Computed values

With r²SCAN+rVV10, we obtain for C12H16Br2N2Na2O7S2 [No. 5] a first-order pressure coefficient of the electronic gap of -106 meV/GPa, a calculated volume deformation potential of the band gap aV of 1.19 eV, a calculated aV (lowest direct gap) of 0.97 eV and a hydrostatic bulk modulus of 11.2 GPa.